Computed values

compound & space group & case & functional & remark & result & expt. \\
\hline
ZrW2O8 & P213 & holes & HSE06 with spin–orbit coupling & The holes are so heavy that they may hop rather than move in bands, which the calculation assumes & Seebeck coefficient (1e+18 cm⁻³ doping, 300 K) 756 uV/K; Seebeck coefficient (1e+19 cm⁻³ doping, 300 K) 558 uV/K; Seebeck coefficient (1e+20 cm⁻³ doping, 300 K) 360 uV/K; Seebeck coefficient (1e+21 cm⁻³ doping, 300 K) 165 uV/K & - \\
BrCaGe & R-3m & - & r²SCAN with spin–orbit coupling & - & r²SCAN energy gap with spin-orbit interaction 0.52 eV & - \\
Ba2Pd4Bi3As & P-4m2 & - & r²SCAN+rVV10 & - & wavelength of the dip in reflectivity 480 nm; reflectance R(λ_dip) 26 % & - \\
Cu6La & P21/c & - & r²SCAN & - & modulus of rigidity 30.0 GPa; Young's modulus 82.2 GPa; Poisson's ratio ν 0.37; ρ_calc 8.28 g cm⁻³; bulk modulus (K) 105 GPa & - \\
AuBiNi & F-43m & aluminum dopant on a nickel site (Al_Ni), 1 out of 8 & HSE06 & doubtful & DOS within ~0.4 eV of E_F 0.361 states/eV per atom & - \\
Fr4I3Cl & Cmmm & - & r²SCAN+rVV10 & - & formation energy per atom -1.80 eV per atom & - \\
BaCuO2 (barium cuprate) & Cmcm & - & r²SCAN+U & - & energy lowering from the most stable collinear to a spiral spin structure 0.9 meV per magnetic atom; magnitude of the spin-spiral wave vector q 414 ° per nm; spin-spiral period 9 Å; angular deviation δθ from collinearity for the nearest twisted spin pair in the magnetic spiral 50 degrees & - \\
delta-tungsten carbide & - & calculated at 300 K & r²SCAN & metallic, and in good metals electrons carry most of the heat; the lattice part leaves out scattering by electrons, so may be too high & Wiedemann–Franz electronic thermal conductivity at 300 K 57 W/m·K; phonon thermal conductivity along the a axis 400 W/m·K; phonon thermal conductivity along b 400 W/m·K; c-axis lattice thermal conductivity 450 W/m·K & thermal conductivity = 1.21 W/(cm K), or 121 W/(m K) (simple hexagonal) \\
Zn3Zr & P63/mmc & (10-10) surface plane & r²SCAN & - & surface energy σ 1.31 J/m2 & - \\
Br6CdIr & C2/m & - & r²SCAN+rVV10 & - & volume per atom 32.4 Å^3/atom & - \\
CaO8SZr2 & Cmmm & - & r²SCAN & doubtful: two programs disagree under PBEsol; without LO-TO splitting & top zone-centre optical mode 837 cm^-1 & - \\
O3SrV & P4/mbm & - & r²SCAN+U & - & calculated change in the smallest direct energy gap per unit volumetric strain 4.15 eV; volume scaling exponent of the magnetic moment 0.78; bulk modulus (K) 178 GPa & - \\
Zr6SnTe & Pm-3 & - & r²SCAN & metallic, and in good metals electrons carry most of the heat & bulk-to-shear modulus ratio 2.94; longitudinal wave speed c_L 4.58 km/s; transverse elastic wave velocity v_t 2.22 km/s; average sound speed v_avg 2.49 km/s; θ_Debye 264 K; minimum lattice thermal conductivity 0.64 W/m·K & - \\
Ga4P2AsSb & P3m1 & - & SCAN & - & calculated energy gap 0.00 eV & - \\
C22H20N2O3 & P1 & - & r²SCAN+rVV10 & - & modulus of rigidity 4.4 GPa; Young's modulus 11.8 GPa; Poisson's ratio ν 0.34; ρ_calc 1.37 g cm⁻³; bulk modulus (K) 11.9 GPa; universal anisotropy 2.8 & - \\
Cs3Rb3Bi2 & P3m1 & - & PET-OMAD-S (machine-learned potential) & - & volume per atom 52.5 Å^3/atom & - \\
CS3Sc8 & R-3m & - & r²SCAN & - & ε″ (interband, 3 eV) 7.8; ε″ (interband, 5 eV) 6.3 & - \\
B2GdO6Sc & R-3 & - & r²SCAN & - & N_V (300 K) 9e+19 per cm³; energy separation to the next valence band of the same spin 0.38 eV; E_VBM − E_VBM(opposite spin) 0.18 eV & - \\
hexagonal holmium trihydride & - & - & r²SCAN & - & onset of interband transitions 2.08 eV; opaque-surface solar absorptance α_sol 76 %; visible light transmittance of a 10 nm film 74 %; energy width ΔE of the hyperbolic window 0.00 eV; mean imaginary part of the interband dielectric function from 800 to 2500 nm 0.00 & - \\
Cd4Se5Zn & R3m & cadmium self-interstitial (Cd_i) & r²SCAN+rVV10 with HSE06 band edges & further charges may be stable & (2+/1+) double donor level above the valence band 1.51 eV; (2+/1+) double donor level below the conduction band 0.06 eV; (1+/0) donor level above the valence band 1.55 eV; (1+/0) donor level below the conduction band 0.02 eV & - \\
CdH2I2 & I4/mcm & - & r²SCAN+rVV10 & - & V_zz at the I nucleus -39.7 ×10²¹ V/m²; EFG asymmetry parameter η at the I site 0.10; magnitude of the I quadrupole coupling constant 661 MHz; highest I NQR frequency 198 MHz & - \\
AuBa2Ga2 & C2/c & - & r²SCAN & - & magnitude of the Ga quadrupole coupling constant 17.3 MHz; highest Ga NQR frequency 9.60 MHz & - \\
Ca3Pt7Si2 & R-3m & - & r²SCAN & - & bulk elastic modulus 143 GPa & - \\
Fe3Ni6Rh & P21/m & - & r²SCAN & - & V_zz at the Rh nucleus -1.71 ×10²¹ V/m²; EFG asymmetry parameter η at the Rh site 0.39 & - \\
Zr6ScGa2N3 & C2/m & - & r²SCAN & - & lowest optical phonon frequency at Γ (imaginary shown as negative) 48.94 cm^-1 & - \\
YScO3(100) (Pnma) covered by TmIn3(110) (Pm-3m) & - & - & r²SCAN+rVV10 with HSE06 band edges & this method failed a lab check: a barrier's change between two metals on one substrate; 4f levels left out & electron barrier height 1.77 eV; hole barrier height 4.53 eV & - \\
Na2S(110) (Fm-3m) on a SnO2(100) (P42/mnm) substrate & - & - & r²SCAN+rVV10 & - & work of separation W_sep 1.07 J/m2; minimum interfacial distance 2.13 Å; interfacial dipole -2.85 eV & - \\
NbS4Sc & C2/m & - & HSE06 with spin–orbit coupling & - & smallest principal value of intrinsic σ/τ at 300 K 0.0013 ×10¹⁸ per Ω m s; smallest principal value of intrinsic σ/τ at 600 K 0.098 ×10¹⁸ per Ω m s; smallest principal value of intrinsic σ/τ at 900 K 0.60 ×10¹⁸ per Ω m s & - \\
CaIrSn2 & Cmcm & neutral calcium vacancy (V_Ca), Ca-rich conditions & r²SCAN & - & defect formation energy (no ionic relaxation) 2.92 eV; change in total magnetization 0.0 μ_B & - \\
B2InO6Sc & R-3 & vanadium dopant on a scandium site & r²SCAN with HSE06 band edges & further charges may be stable & zero-phonon transition energy for electron capture by the q = +1 defect 3.79 eV & - \\
Hg4O2STe & Cm & - & LDA & doubtful: it includes the strain energy of another functional's geometry & formation energy per atom -0.26 eV per atom & - \\
HfH2(101) (I4/mmm) on a Cr2AlC(10-10) (P63/mmc) substrate & - & - & r²SCAN+rVV10 & - & work of separation W_sep 1.86 J/m2; minimum interfacial distance 1.71 Å; work function of the film minus that of the substrate -0.70 eV & - \\